Computed values

Formula  Space group  Theory  Result
Y3IrAgAuIn3  P-6  r²SCAN  In NQCC (absolute value) 185 MHz; highest pure quadrupole resonance frequency of indium 30.5 MHz
Rb2BaNp2S7  I4/mmm  r2SCAN+rVV10  Ba NQCC (absolute value) 8.53 MHz; highest pure quadrupole resonance frequency of barium 4.32 MHz
MnRh14Cu  P4/mmm  r²SCAN  Cu NQCC (absolute value) 5.76 MHz; highest pure quadrupole resonance frequency of copper 2.88 MHz
RbLuSe2  P6_3/mmc  r2SCAN+rVV10  Lu NQCC (absolute value) 198 MHz; highest pure quadrupole resonance frequency of lutetium 42.5 MHz; EFG tensor eigenvalue Vzz for Se -0.73 ×10²¹ V/m²; Se-site field-gradient asymmetry parameter 0.00
InCrSe3  Pnma  r2SCAN+rVV10  Cr NQCC (absolute value) 2.42 MHz; highest pure quadrupole resonance frequency of chromium 1.23 MHz
Rh2AgGa2  P4/mbm  r²SCAN  Ga NQCC (absolute value) 17.1 MHz; highest pure quadrupole resonance frequency of gallium 9.01 MHz
V2Mo3Cr2  C2/m  r²SCAN  Cr NQCC (absolute value) 5.27 MHz; highest pure quadrupole resonance frequency of chromium 2.79 MHz
calcium dioxide  Cmcm  r²SCAN  O NQCC (absolute value) 18.6 MHz; highest pure quadrupole resonance frequency of oxygen 5.59 MHz